Computed values

Ti3CrGa2C2 (space group P3m1) by DFT (r2SCAN) -> n(Ti 3d) per atom summed over filled states 2.8, centroid of the occupied Ti 3d PDOS (EF = 0) -2.47 eV, n(Cr 3d) per atom summed over filled states 5.0, centroid of the occupied Cr 3d PDOS (EF = 0) -2.53 eV, n(Ga 4s) per atom summed over filled states 1.2, centroid of the occupied Ga 4s PDOS (EF = 0) -6.09 eV
Bi4SeS2 (space group No. 166) by hybrid DFT (HSE06) -> bandgap calculated with spin–orbit coupling (SOC) 0.00 eV
Y2Cu3Si (space group Pmm2) by DFT (r2SCAN) -> mean Bader charge on yttrium atoms 1.72 e, mean Bader charge on copper atoms -0.83 e, mean Bader charge on silicon atoms -0.95 e
Mg2PSb3 (space group Cmc21) by hybrid DFT (HSE06) -> calculated band gap 0.67 eV
Fe4LuBaO7 (space group No. 4) by r2SCAN+U -> shear modulus 39.3 GPa, Young's modulus E 106 GPa, Poisson ratio 0.35, D_calc 6.06 g/cc, bulk modulus B 119 GPa, universal anisotropy 0.33
GeSi2 (space group No. 20) by hybrid DFT (HSE06) -> calculated band gap 2.10 eV
4H-germanium by DFT (r2SCAN) -> total magnetic moment per atom 0.00 Bohr magnetons per atom
Mn5W2SiB2 (space group No. 127) by DFT (r2SCAN) -> absolute value of eQV_zz/h at the boron nucleus 0.347 MHz, highest ν_NQR(B) 0.173 MHz